Calculated properties

* AlN (P63mc), vacancy-assisted diffusion of substitutional Hf on Al sites, wurtzite, doubly negative: r²SCAN E_mig for 3D diffusion 2.92 eV, maximum E_saddle among steps that move the dopant 1.11 eV
* GeO2, H migration by the interstitial mechanism, α-quartz, charge +1: CCSD(T) embedded in RPA+ (remark: this method missed its lab check) barrier to long-range migration in 3D 0.38 eV
* HfZrO4, interstitial Zn diffusion, ordered ferroelectric, net charge 0: r²SCAN (remark: this method missed its lab check) migration barrier along [1 0 0] 1.67 eV
* In2O3 (Ia-3), interstitial Au diffusion, bixbyite, singly positive: HSE E_mig for 3D diffusion 0.93 eV
* ScAlN2 (Pmc21), Sc diffusion via vacancies, ion charge: 3, path: the easiest: r²SCAN on a learned potential's paths migration energy ΔE_m 1.82 eV
* C (Fd-3m), Ag migration by the interstitial mechanism, diamond-cubic, charge 0, unpaired electrons: 3: r²SCAN (remark: If the spin changes on the way, to 1 unpaired electrons, the barrier in r2SCAN could be as low as 4.51 eV; If the spin changes on the way, to 1 unpaired electrons, the barrier in HSE06 could be as low as 4.36 eV) E_mig for 3D diffusion 6.19 eV
* BAs, interstitial Cu diffusion, zinc-blende, singly positive: CCSD(T) embedded in RPA+ (remark: The region's orbitals weren't clearly set apart from the rest in both structures, so the two regions may not be alike; this method missed its lab check) barrier to long-range migration in 3D 0.98 eV
* Zn2GeSiN4 (I-4), interstitial Zn diffusion, ion charge: 2, path: the easiest: r²SCAN on a learned potential's paths migration energy ΔE_m 0.60 eV
* ZnSe (F-43m), Ta migration by the interstitial mechanism, zinc-blende, charge +2, unpaired electrons: 3: r²SCAN (remark: If the spin changes on the way, to 1 unpaired electrons, the barrier in r2SCAN could be as low as 1.30 eV) E_mig for 3D diffusion 1.67 eV
* Si3N4 (P63/m), interstitial B diffusion, β-phase, singly negative: r²SCAN migration barrier along [0 0 1] 0.86 eV, upper-bound migration barrier for 3D percolation 1.78 eV
* MgO (Fm-3m), Sn migration by the vacancy mechanism, rock-salt, on Mg's site, paired with a vacancy of Mg, charge 0: r²SCAN E_mig for 3D diffusion 3.00 eV, maximum E_saddle among steps that move the dopant 3.00 eV
* TaN (P-6m2), vacancy-assisted diffusion of substitutional Re on Ta sites, WC-type: r²SCAN energy barrier for migration within the (0 0 1) plane 3.78 eV, maximum E_saddle among steps that move the dopant 3.78 eV, upper-bound migration barrier for 3D percolation 4.01 eV